First-principles data

According to a search for surface states (r2SCAN), tetragonal Cs₂WNIBr₄ in I4mm, #107 (remark: the crystal distorts in a learned potential) has a calculated gap at the face of 0.69 eV.